Calculated properties

ZnNi4O5 (space group C2/m)
functional: r2SCAN+U, quasi-harmonic to first order, at constant pressure, with the electrons' part, if any
heat capacity at constant pressure at 300 K (r2SCAN+U): 208 J/(mol K)

wolframite-type manganese molybdate (MnMoO4)
functional: r2SCAN+U, quasi-harmonic to first order, at constant pressure, with the electrons' part, if any
heat capacity at constant pressure at 300 K (r2SCAN+U): 114.0 J/(mol K)
lab value: MnMoO4 (C2/m): heat capacity = 124.1 J/(mol K) (298 K)

LaMn3Cr4O12 (space group Im-3)
functional: r2SCAN+U, quasi-harmonic to first order, at constant pressure, with the electrons' part, if any
heat capacity at constant pressure at 300 K (r2SCAN+U): 372 J/(mol K)

spinel Mn ferrite (MnFe2O4) (space group Fd-3m)
functional: r2SCAN+U, quasi-harmonic to first order, at constant pressure, with the electrons' part, if any
heat capacity at constant pressure at 300 K (r2SCAN+U): 138.6 J/(mol K)
lab value: heat capacity = 149.6 J/(mol K) (300 K)

Y4Cr2TaSbO14 (space group C2/m)
functional: r2SCAN+U, quasi-harmonic to first order, at constant pressure, with the electrons' part, if any
heat capacity at constant pressure at 300 K (r2SCAN+U): 429 J/(mol K)

MgMnF4 (space group Cmmm)
functional: r2SCAN+U, quasi-harmonic to first order, at constant pressure, with the electrons' part, if any
heat capacity at constant pressure at 300 K (r2SCAN+U): 127.8 J/(mol K)